{"compound": "GaAs grown in a hydrogen ambient (10^0 bar, 850 °C, anion share 0.5) with Be at a doping level of 10^19.65 cm⁻³", "method": "r2SCAN", "base-10 logarithm of the hole concentration per cm³": 19.65, "acceptor level measured from the valence-band edge [eV]": 0.0202, "chemical-potential supersaturation [eV]": -0.541}